At the r²SCAN level, HfZrCo2 (Fm-3m) shows a size of the spin moment per hafnium atom with spin-orbit interaction included of 0.20 μ_B, a size of the spin moment per zirconium atom with spin-orbit interaction included of 0.20 μ_B, a size of the spin moment per cobalt atom with spin-orbit interaction included of 1.46 μ_B and a total spin moment (SOC included) of 1.96 μB per formula unit.